## Y3ZnAl (Cmcm)
r2SCAN results
shortest Y–Al distance: 3.10 Å
shortest Y–Zn distance: 3.11 Å

## Co3Ni (#129)
PBEsol results
cell volume per atom: 10.4 Å^3/atom

## In3SbSe2 (#139), +2.4% uniaxial strain along [110], other dimensions held
LDA results
DOS within ~0.2 eV of E_F: 0.337 states/eV per atom
strain energy: 4.739 meV per atom
uniaxial stress (tension positive): 2.418 GPa

## GaZnPd2Y4 (#166)
PBEsol results
lowest optical phonon frequency at Γ (imaginary shown as negative): 54.60 cm-1

## Zr2ScCa3As6 (#12)
r2SCAN results
per-atom electron population of the occupied Sc(3d) states: 1.7
per-atom electron population of the occupied Zr(4d) states: 2.8
per-atom electron population of the occupied As(4s) states: 1.7
band center ε_4s − E_F of occupied As states: -10.01 eV
per-atom electron population of the occupied As(4p) states: 4.3
band center ε_4p − E_F of occupied As states: -1.89 eV

## NbLaN2 (#62)
r2SCAN results
g(E_F): 0.31 per eV per atom

## MoP2 (Cmc21)
r2SCAN results
r2SCAN resistivity of a square wire of width 8 nm at 300 K: 67.0 micro-ohm cm

## HfBa2O4 (#139), N at the O position (N_O), site 4c at 0 0.5 0
r2SCAN with HSE06 band edges results
ε(−/0) − E_v: 1.96 eV
E_c − ε(−/0): 2.89 eV

## TaYSi (#139)
r2SCAN results
shortest Ta–Si distance: 2.74 Å
shortest Y–Si distance: 2.95 Å

## ZrCs2Te3O12 (#166)
r2SCAN results
EFG tensor eigenvalue V_zz for Cs: -1.46 ×10²¹ V/m²
Cs-site field-gradient asymmetry parameter: 0.00
magnitude of the Cs quadrupole coupling constant: 0.121 MHz
highest ν_NQR(Cs): 0.026 MHz
EFG tensor eigenvalue V_zz for Zr: -6.43 ×10²¹ V/m²
Zr-site field-gradient asymmetry parameter: 0.00

## a-Co0.81Zr0.19
r2SCAN results
remark: a learned potential made the glass
specific heat capacity in the harmonic approximation at 500 K: 0.374 kJ/(kg K)
specific heat capacity in the harmonic approximation at 600 K: 0.377 kJ/(kg K)

## C14H12CdN8S2 (#2)
r2SCAN+rVV10 results
hole density-of-states effective mass: 15 m_0
effective density of states at the valence band edge at 300 K: 1.5e+21 cm^-3
splitting of the top two valence bands: 0.13 eV

## Ga2Cu2S3Te (#156)
r2SCAN+D3(BJ) results
DOS within ~0.2 eV of E_F: 0.229 states/eV per atom

## α-KHF2 (I4/mcm), Na on K's site
HSE06 results
ε(0/+) − E_v: 0.92 eV
E_c − ε(0/+): 8.48 eV

## Rb3Pb2PaS6 (C2/m)
r2SCAN+rVV10 shifted to the HSE06 gap results
static refractive index n(0): 2.34
high-frequency dielectric constant: 5.46
refractive index at a wavelength of 589 nm: 2.48
long-wavelength refractive-index anisotropy: 0.208
birefringence value (Δn) at λ = 589 nm: 0.272
Abbe's number: 12

## hexagonal close-packed Zr(11-21) surface
r2SCAN results
E_surf: 1.84 J/m2
experimental value: Zr (α (hcp), P63/mmc): mean surface energy = 1.9 J/m²

## In2Ga3AsBi4 (#160)
HSE12s results
cell volume per atom: 32.6 Å^3/atom

## SnZnPt6Ba2 (#12)
r2SCAN results
unscreened free-carrier plasma energy ħω_p: 2.69 eV
minimum unscreened plasma energy over polarizations: 1.94 eV
lowest bulk plasmon energy: 11.19 eV
total solar absorptance of an opaque surface: 48 %
visible light transmission (VLT) through a 10 nm film: 22 %
spectral width of the indefinite-permittivity range: 0.00 eV

## GeSi2 (#141)
HSE06 results
calculated energy gap: 1.03 eV

## triclinic MoZnO4
PBE results
ΔE_f: -1.83 eV atom⁻¹
experimental value: formation enthalpy = -1139.7 kJ/mol

## I41/a NbO2(101)/P63mc CdSe(11-20) heterostructure
r2SCAN+rVV10 with HSE06 band edges results
E_v(film) - E_v(substrate): 1.04 eV
E_c(film) - E_c(substrate): 1.10 eV

## ZnCu2SiTe2S2 (#42)
r2SCAN results
C11: 106 GPa
C12: 28.7 GPa
C13: 54.4 GPa
C22: 131 GPa
C23: 51.6 GPa
C33: 94.6 GPa

## TiMn3Se6 (#146)
r2SCAN results
μ_0M: 0.71 T
Fermi-level spin polarization: 100 %

## Ga3Ir4TiLa2 (#115)
r2SCAN results
Fermi-level density of states g(E_F) in the presence of SOC: 0.53 per eV per atom